Computed values

Task: estimate the GGA-PBE result for Pb3C2Ge (P3m1).
Answer: unit-cell volume (Z = 1) 140.5 Å³ and volume per atom 23.42 Å³

Task: estimate the r²SCAN result for SiZrCN (P4/mmm).
Answer: unit cell volume (Z = 1) 44.93 Å³ and volume per atom 11.23 Å³

Task: estimate the HSE result for TaVSi2Sb2 (P4mm).
Answer: unit-cell volume 102.0 Å³, number of formula units Z 1 and volume per atom 16.99 Å³

Q: What does vdW-DF-cx give for YRu3Si2 (P6/mmm)?
A: The volume of the conventional unit cell is 95.92 Å³, the number of formula units Z is 1 and the volume per atom is 15.99 Å³.

Q: What does r²SCAN+rVV10 give for Cs2BeMnCl6 (Fm-3m)?
A: The volume of the unit cell is 949.6 Å³, the number of atoms in the cell is 40 and the volume per atom is 23.74 Å³.

Q: What does MACE-MPA-0 (machine-learned potential) give for ZnGa2SnN4 (Pmm2)?
A: The cell volume V is 103.0 Å³ and the number of formula units Z is 1.

Q: What does AM05 give for Sc3S4 (I4/mmm)?
A: The conventional cell volume is 267.3 Å³ and the number of formula units Z is 2.

Q: What does LDA give for SnHfO3 (R3m)?
A: The unit cell volume (hexagonal axes) is 207.1 Å³ and the number of atoms in the cell is 15.